Computed values

MgNiO2 (space group Fd-3m, #227), temperature: 300
functional: Boltzmann equation in r2SCAN+U
remark: without scattering by spins
mean phonon thermal conductivity κph at 300 K calculated using r2SCAN with a Hubbard U correction: 24.8 W m⁻¹ K⁻¹
smallest principal value of the lattice thermal conductivity tensor at 300 K from the Boltzmann transport equation with r²SCAN+U: 24.84 W m⁻¹ K⁻¹
ratio of maximum to minimum directional lattice thermal conductivity at 300 K from the Boltzmann transport equation with r2SCAN+U: 1.00